With r²SCAN, we obtain for As2 Ge2 Nb1 Ti1 in P4mm, #99 a small-sphere absorption in water over the 400–700 nm range of 6.4 μm²/μm³ and a small-sphere absorption in water over the 700–1350 nm range of 4.0 μm²/μm³.
Calculations on Co3 Pd1 Sc4 in P4/mmm, #123 with r²SCAN yield a small-sphere absorption in water over the 400–700 nm range of 15 μm²/μm³ and a small-sphere absorption in water over the 700–1350 nm range of 7.4 μm²/μm³.
Calculations on Hf5 Ni2 Pt1 in Ibam, #72 with r²SCAN yield a small-sphere absorption in water over the 400–700 nm range of 16 μm²/μm³ and a small-sphere absorption in water over the 700–1350 nm range of 4.5 μm²/μm³.
Calculations on YbPdSn in P-62m with r²SCAN yield a small-sphere absorption in water over the 400–700 nm range of 19 μm²/μm³ and a small-sphere absorption in water over the 700–1350 nm range of 6.1 μm²/μm³.
With r²SCAN, we obtain for Lu1 Pd1 Zn1 in P-62m, #189 a small-sphere absorption in water over the 400–700 nm range of 25 μm²/μm³ and a small-sphere absorption in water over the 700–1350 nm range of 4.2 μm²/μm³.
With r²SCAN, we obtain for Mo5 Nb1 W6 in Immm, #71 a small-sphere absorption in water over the 400–700 nm range of 10 μm²/μm³ and a small-sphere absorption in water over the 700–1350 nm range of 4.5 μm²/μm³.
Calculations on Mo6 Nb1 Ta2 W3 in Immm, #71 with r²SCAN yield a small-sphere absorption in water over the 400–700 nm range of 11 μm²/μm³ and a small-sphere absorption in water over the 700–1350 nm range of 3.9 μm²/μm³.
With r²SCAN, we obtain for Pd1 Pt1 Ta2 in Cmmm, #65 a small-sphere absorption in water over the 400–700 nm range of 16 μm²/μm³ and a small-sphere absorption in water over the 700–1350 nm range of 4.4 μm²/μm³.
With r²SCAN, we obtain for ScZr4N4 in I4/m a small-sphere absorption in water over the 400–700 nm range of 26 μm²/μm³ and a small-sphere absorption in water over the 700–1350 nm range of 5.2 μm²/μm³.
Calculations on Ag1 Au1 Ba1 Sn2 in I-4m2, #119 with r²SCAN yield a small-sphere absorption in water over the 400–700 nm range of 16 μm²/μm³ and a small-sphere absorption in water over the 700–1350 nm range of 9.5 μm²/μm³.
Calculations on Al4 Ga1 Ti1 in Cmc2_1, #36 with r²SCAN yield a small-sphere absorption in water over the 400–700 nm range of 8.5 μm²/μm³ and a small-sphere absorption in water over the 700–1350 nm range of 3.0 μm²/μm³.
With r²SCAN, we obtain for Au3 Bi1 Sn2 in P2_1/m, #11 a small-sphere absorption in water over the 400–700 nm range of 8.3 μm²/μm³ and a small-sphere absorption in water over the 700–1350 nm range of 1.8 μm²/μm³.
With r²SCAN, we obtain for Al1 Hf4 Zn1 in C2/m, #12 a small-sphere absorption in water over the 400–700 nm range of 11 μm²/μm³ and a small-sphere absorption in water over the 700–1350 nm range of 4.4 μm²/μm³.
Calculations on Ga1 Ni1 Si1 in F-43m, #216 with r²SCAN yield a small-sphere absorption in water over the 400–700 nm range of 13 μm²/μm³ and a small-sphere absorption in water over the 700–1350 nm range of 8.0 μm²/μm³.
With r²SCAN+rVV10, we obtain for TaPdSe5 in Cmcm a small-sphere absorption in water over the 400–700 nm range of 20 μm²/μm³ and a small-sphere absorption in water over the 700–1350 nm range of 5.0 μm²/μm³.
Calculations on Ca1 Pd4 Si4 in P4_2/nmc, #137 with r²SCAN yield a small-sphere absorption in water over the 400–700 nm range of 17 μm²/μm³ and a small-sphere absorption in water over the 700–1350 nm range of 5.4 μm²/μm³.
Calculations on Co4 Ge6 Mg1 in I-42m, #121 with r²SCAN yield a small-sphere absorption in water over the 400–700 nm range of 8.8 μm²/μm³ and a small-sphere absorption in water over the 700–1350 nm range of 4.3 μm²/μm³.
With r²SCAN, we obtain for Co2N in Cmmm a small-sphere absorption in water over the 400–700 nm range of 13 μm²/μm³ and a small-sphere absorption in water over the 700–1350 nm range of 3.2 μm²/μm³.
With r²SCAN, we obtain for Ca4 N1 Pd2 in I4/mmm, #139 a small-sphere absorption in water over the 400–700 nm range of 20 μm²/μm³ and a small-sphere absorption in water over the 700–1350 nm range of 4.6 μm²/μm³.
Calculations on C1 N1 V4 in P2_1/c, #14 with r²SCAN yield a small-sphere absorption in water over the 400–700 nm range of 11 μm²/μm³ and a small-sphere absorption in water over the 700–1350 nm range of 4.4 μm²/μm³.
With r²SCAN, we obtain for MgRhCuAg in F-43m a small-sphere absorption in water over the 400–700 nm range of 20 μm²/μm³ and a small-sphere absorption in water over the 700–1350 nm range of 5.4 μm²/μm³.
Calculations on Bi1 O6 Rh1 Ti1 in P312, #149 with r²SCAN yield a small-sphere absorption in water over the 400–700 nm range of 8.6 μm²/μm³ and a small-sphere absorption in water over the 700–1350 nm range of 18 μm²/μm³.
Calculations on Mo2 Ta5 in C2/m, #12 with r²SCAN yield a small-sphere absorption in water over the 400–700 nm range of 13 μm²/μm³ and a small-sphere absorption in water over the 700–1350 nm range of 4.9 μm²/μm³.
With r²SCAN+rVV10, we obtain for Bi1 P1 in C2/m, #12 a small-sphere absorption in water over the 400–700 nm range of 26 μm²/μm³ and a small-sphere absorption in water over the 700–1350 nm range of 2.8 μm²/μm³.